Calculated properties

I-42d AgInS2(103) on I-42d AgGaS2(103) | r²SCAN+rVV10 | work of separation 1.50 J/m² | shortest distance across 2.27 Å | interface dipole -0.57 eV
film of ZrMo2(110) on IrO2(100) | r²SCAN+rVV10 | work of separation 6.04 J/m² | shortest distance across 1.95 Å | contact potential -2.28 eV